Computed values

- BaNi5Sb3 (Cmcm): DFT (r2SCAN) Ba 5d contribution to N(EF) in states per eV per Ba atom 0.37, Ni 3d contribution to N(EF) in states per eV per Ni atom 0.63, Sb 5s contribution to N(EF) in states per eV per Sb atom 0.036, Sb 5p contribution to N(EF) in states per eV per Sb atom 0.33
- Au3Sn2Bi2 (C2/m): r²SCAN+rVV10 Au 5d contribution to N(EF) in states per eV per Au atom 0.089, Sn 5s contribution to N(EF) in states per eV per Sn atom 0.064, Sn 5p contribution to N(EF) in states per eV per Sn atom 0.42, Bi 6s contribution to N(EF) in states per eV per Bi atom 0.024, Bi 6p contribution to N(EF) in states per eV per Bi atom 0.57